Computed values

[DFT-r2SCAN] Bi2GaAu3 (space group #44): field gradient Vzz (Ga) = -2.51 ×10²¹ V/m², field gradient's asymmetry (Ga) = 0.76, quadrupole coupling size (Ga) = 10.4 MHz, highest NQR line (Ga) = 5.66 MHz, field gradient Vzz (Bi) = 14.2 ×10²¹ V/m², field gradient's asymmetry (Bi) = 0.09